DFT results

| formula | symmetry | case | theory | remark | result |
|---|---|---|---|---|---|
| Mg2CuZn | No. 63 | - | DFT-r2SCAN | - | reflectivity (450 nm) 81 %; reflectivity (550 nm) 81 %; reflectivity (633 nm) 80 %; reflectivity (650 nm) 80 % |
| M'-type lutetium tantalate | - | antisite tantalum on the lutetium sublattice (TaLu) | r²SCAN with HSE06 band edges | - | emission FWHM at 300 K for hole capture in charge state +1 0.62 eV |
| Rb2LuAgCl6 | No. 225 | - | DFT-HSE06 | - | min. optical phonon freq. at Γ (imag. as negative) -47.68 1/cm |
| calcium-ferrite-type CaGa2O4 | No. 62 | - | r²SCAN0 | without LO-TO splitting | maximum zone-center phonon frequency (no LO-TO splitting) 712 1/cm |
| SrCa3Rh | No. 6 | - | DFT-r2SCAN | - | 4d-projected local density of states at the Fermi level per eV per strontium atom 0.62; 3d-projected local density of states at the Fermi level per eV per calcium atom 0.37; 4d-projected local density of states at the Fermi level per eV per rhodium atom 0.21 |
| D019 Ti3In | - | - | DFT-r2SCAN | - | resistivity ρa at T = 300 K 100 μΩ·cm; resistivity ρc at T = 300 K 45 μΩ·cm |
| Ni5Al2Ge | No. 139 | - | DFT-r2SCAN | - | formation energy -0.40 eV/atom |
| W2Pd3Pt4 | No. 12 | - | DFT-r2SCAN | - | unscreened Drude plasma energy 3.64 eV; lowest of the three principal unscreened plasma energies 2.99 eV; solar absorptivity of the opaque material 38 %; luminous transmittance T_lum for a 10 nm thin film 10 %; spectral width of the indefinite-permittivity range 0.00 eV; mean imaginary part of the interband dielectric function from 800 to 2500 nm 42 |
| Y4GeSe2S | No. 10 | - | DFT-r2SCAN | - | nearest-neighbour bond length d(Y–Ge) 2.80 Å; nearest-neighbour bond length d(Y–S) 2.81 Å; nearest-neighbour bond length d(Y–Se) 2.92 Å |
| SrCa7Mn7TiO22 | Cm | - | r²SCAN+U | - | avg. Bader vol. (Sr) 15.5 Å³; avg. Bader vol. (Ca) 11.6 Å³; avg. Bader vol. (Mn) 8.0 Å³; avg. Bader vol. (Ti) 7.7 Å³; avg. Bader vol. (O) 12.4 Å³ |
| ScRhIn2 | No. 139 | - | DFT-r2SCAN | - | avg. Bader vol. (Sc) 11.5 Å³; avg. Bader vol. (Rh) 20.7 Å³; avg. Bader vol. (In) 23.2 Å³ |
| La2RhPd | No. 12 | - | DFT-r2SCAN | - | calculated energy gap 0.00 eV |